Calculations on Ga2AlIn2N5 [No. 160] with HISS yield a unit cell volume (hexagonal axes) of 375.5 Å³, a number of formula units Z of 3 and a volume per atom of 12.52 Å³.
With r2SCAN, we obtain for TiPt6Ga [No. 123] a unit cell volume of 120.2 Å³ and a number of atoms in the cell of 8.
With r2SCAN+rVV10, we obtain for CdTl2SnPo4 [No. 121] a unit cell volume (16 atoms) of 548.8 Å³.
With HSE06+D3(BJ), we obtain for NbVMo2Se8 [No. 25] a volume of the unit cell (12 atoms) of 230.4 Å³.
Calculations on Ce2Fe12Co5 [No. 166] with r2SCAN yield a volume of the conventional unit cell (hexagonal axes, 57 atoms) of 778.1 Å³.
Calculations on Ag3Al [No. 139] with LDA yield a unit-cell volume (8 atoms) of 125.3 Å³ and a volume per atom of 15.66 Å³.
With PBEsol, we obtain for SrSO3 [No. 11] a cell volume V (10 atoms) of 139.0 Å³.
Calculations on CoCdGe [No. 129] with r2SCAN yield a volume of the conventional unit cell of 96.60 Å³, a number of atoms in the cell of 6 and a volume per atom of 16.10 Å³.
Calculations on Mg12Se2S21 [No. 143] with HSE06 yield a unit-cell volume (Z = 1) of 677.6 Å³.
Calculations on K2NaNb3O9 [No. 156] with MACE-MPA-0 (machine-learned potential) yield a cell volume V (Z = 1) of 202.7 Å³.
With r2SCAN, we obtain for BiMoO4F [C2/m] a unit-cell volume of 495.0 Å³, a number of formula units Z of 4 and a volume per atom of 17.68 Å³.
With PBEsol, we obtain for Pb3Sn2S4Se [No. 160] a cell volume V (hexagonal axes) of 760.0 Å³ and a number of atoms in the cell of 30.
Calculations on Au2ZnGeTe4 [I-4] with PET-OMAD-S (machine-learned potential) yield a volume of the unit cell of 471.6 Å³, a number of formula units Z of 2 and a volume per atom of 29.47 Å³.
With PET-MAD-S 1.6 (machine-learned potential), we obtain for TiHfCAs [No. 156] a unit-cell volume (Z = 1) of 58.26 Å³ and a volume per atom of 14.56 Å³.
With r2SCAN+U, we obtain for Mo3O6(PO4)2 [No. 5] a volume of the unit cell of 550.6 Å³ and a number of atoms in the cell of 38.
With HSE06, we obtain for CdHgSSe [No. 156] a conventional cell volume (4 atoms) of 110.0 Å³ and a volume per atom of 27.51 Å³.